Computed values

| formula | symmetry | functional | remark | result |
|---|---|---|---|---|
| CaAgScTe3 | No. 11 | r²SCAN+rVV10 shifted to the HSE06 gap | - | static index of refraction (electronic only) 3.09; high-frequency dielectric constant 9.56; RI at 589 nm 3.74; optical birefringence (λ → ∞) 0.088; birefringence at 589 nm 0.190; absorption threshold for vertical transitions at α = 1 μm⁻¹ 1.38 eV |
| double perovskite Cs2NaFeCl6 | Fm-3m | revPBE+D3 | - | E_form -1.68 eV per atom |
| Ba2Pt4Sb3As | No. 115 | r²SCAN | - | unscreened Drude plasma energy 4.06 eV; lowest principal unscreened plasma frequency 1.99 eV; lowest plasmon energy 12.49 eV; localised surface plasmon Q factor (−ε1/ε2) for 633 nm light 0.29; solar energy absorption of an opaque layer 44 %; luminous transmittance T_lum for a 10 nm thin film 40 % |
| NaPbMnCl6 | C2 | r²SCAN+U+rVV10 | - | absolute local spin moment on Mn including SOC 3.82 μB; total spin moment M_spin with spin–orbit coupling (SOC) 4.00 μB per formula unit |
| Hf2Ti4CN5 | P3m1 | PET-MAD-S 1.6 (machine-learned potential) | without LO-TO splitting | highest optical phonon frequency at Γ 639 1/cm |
| SrPb2MnBr8 | P2/m | r²SCAN+U+rVV10 | - | hull distance 59 meV atom⁻¹; mass density 4.92 g/cm^3; energy of formation including the spin-orbit interaction -1.340 eV per atom |
| W2Co2Cu3Ni | Fmmm | PBEsol | - | D(E) averaged from about 0.4 eV below to about 0.4 eV above EF 1.262 states/eV per atom; G_VRH 30.93 GPa; VRH-averaged elastic modulus E 89.01 GPa; highest phonon frequency at q = 0 for the cell used in the calculation 267.3 1/cm; VRH Poisson's ratio 0.439; longitudinal sound velocity vl (polycrystalline) 4.722 km/s |
| HfN(100)/CuPN2(101) interface | - | r²SCAN+rVV10 | - | shortest interatomic distance across the interface 1.96 Å; interface dipole potential step ΔV -2.39 eV |